First-principles data

At the HSE06 level, Sr$_{2}$PdCu (space group R3m) ((11-20) biaxial strain, ε = -3%) shows a lowest zone-centre optic mode frequency (negative when imaginary) of 71.29 cm^-1.
According to CAM-B3LYP, SrCaMgTe$_{3}$ (space group C2/c) has a θ$_{D}$ from elastic constants of 234.8 K.